(100)-oriented V5Mo7 surface [No. 12], 19.4 Å thick film; r²SCAN+SOC (remark: doubtful: it includes the strain energy of another functional's geometry); surface energy γ 3.01 J/m²
C4H6O2 [Fdd2], at 8 GPa; HSE06+D3; cell volume per atom 7.0 Å³ per atom
titanium diselenide [No. 166], free-standing 2D crystal, thickness 1 layer; rVV10; DOS within ~0.2 eV of E_F 0.336 states/eV per atom
WMoTe2S2 [P-6m2]; r²SCAN+rVV10; √⟨u²⟩ per Cartesian component for W at 298 K 0.066 angstrom; √⟨u²⟩ per Cartesian component for Mo at 298 K 0.070 angstrom; √⟨u²⟩ per Cartesian component for Te at 298 K 0.074 angstrom; √⟨u²⟩ per Cartesian component for S at 298 K 0.076 angstrom